Simulation summary

formula & symmetry & case & functional & C adsorption energy (RPBE) [eV] \\
\hline
LiThB4C4 & P4/mnc & (001) surface & RPBE & 3.00 \\